First-principles data

wolframite-type ScTaO4 / r2SCANh / total spin moment 0.00 μB per formula unit
AlPSe4 (space group I222) / r2SCAN+rVV10 / total spin moment 0.00 μB per formula unit
Cs3TlSb2 (space group C2/m) / r2SCAN / total spin moment 0.00 μB per formula unit
CsCoAsO4 (space group Pna2_1) / r2SCAN / total spin moment 0.00 μB per formula unit
Zr2NiAs2 (space group P6_3/mmc) / r2SCAN / total spin moment 0.00 μB per formula unit
InBr (space group Cmcm) / optB86b-vdW / total spin moment 0.00 μB per formula unit
ScCr4Mn (space group P-3m1) / PBE / total spin moment 0.00 μB per formula unit
Nd7Mn9O28 (space group Pm) / r2SCAN (remark: 4f moments left out) / total spin moment 0.00 μB per formula unit
PtIn2Te5 (space group R-3m) / HSE06+D3 / total spin moment 0.00 μB per formula unit
Ca5B3N6 (space group Im-3m) / r2SCAN / total spin moment 0.00 μB per formula unit
Sn2BrF3 (space group P-3m1) / r2SCAN+rVV10 / total spin moment 0.00 μB per formula unit
FeGa (space group Pm-3m) / WC / total spin moment 0.69 μB per formula unit
Ti2Pt6Al7 (space group R-3) / r2SCAN / total spin moment 0.00 μB per formula unit
SrYSc2GaSiS2 (space group Pmmn) / r2SCAN / total spin moment 0.00 μB per formula unit
CsI2Cl5 (space group P-1) / r2SCAN+rVV10 / total spin moment 0.00 μB per formula unit
HfSnO4 (space group Cmmm) / HSEsol / total spin moment 0.00 μB per formula unit
Sc2HfIr4Al (space group R-3m) / PBEsol / total spin moment 0.00 μB per formula unit
BaCd2Tl2 (space group I4/mmm) / r2SCAN / total spin moment 0.00 μB per formula unit
TlVHBr2 (space group Cmcm) / r2SCAN+U+rVV10 / total spin moment 0.00 μB per formula unit
La2Co3 (space group Cmce) / LDA (remark: other calculations of this phase find no net moment) / total spin moment 2.07 μB per formula unit
Ca3As2 (space group R-3c) / r2SCAN+rVV10 / total spin moment 0.00 μB per formula unit
TiTa2W (space group Fm-3m) / r2SCAN / total spin moment 0.00 μB per formula unit
FeIr4Zn3 (space group Im-3m) / r2SCAN / total spin moment 0.00 μB per formula unit
Rh2Co (space group C2/m) / LDA (remark: another spin order may be lower) / total spin moment 2.19 μB per formula unit
Co3Al2Si (space group P4/mmm) / HISS / total spin moment 2.08 μB per formula unit
BaAg2Al3 (space group P6/mmm) / r2SCAN / total spin moment 0.00 μB per formula unit
V2O5 (space group Ama2) / r2SCAN / total spin moment 0.00 μB per formula unit
LiCo2Si (space group Fm-3m) / r2SCAN / total spin moment 0.00 μB per formula unit
NiPd9Pt2 (space group P4/mmm) / r2SCAN / total spin moment 4.90 μB per formula unit
L12 VPd3 / WC (remark: not the ground state; doubtful) / total spin moment 1.24 μB per formula unit
CuCdO2 (space group P21/m) / r2SCAN / total spin moment 0.00 μB per formula unit
CaLa2MnO6 (space group R-3) / HSE06 (remark: other calculations of this phase find no net moment) / total spin moment 3.0 μB per formula unit